| Compound | Space group | Method | Result |
|---|---|---|---|
| MnZnSn4 | I4/mcm | r2SCAN meta-GGA | quadrupole coupling size (Zn) 10.7 MHz; highest NQR line (Zn) 3.21 MHz; field gradient Vzz (Sn) 7.97 ×10²¹ V/m²; field gradient's asymmetry (Sn) 0.83 |
| Sr2Ni5Ga4 | Fmmm | r2SCAN meta-GGA | quadrupole coupling size (Ga) 34.2 MHz; highest NQR line (Ga) 17.6 MHz |
| MgThUO6 | P-31c | r2SCAN meta-GGA | quadrupole coupling size (O) 0.827 MHz; highest NQR line (O) 0.226 MHz |
| C4H8Cl3MnN | Cmc2_1 | r²SCAN+rVV10 | quadrupole coupling size (Mn) 8.83 MHz; highest NQR line (Mn) 2.36 MHz |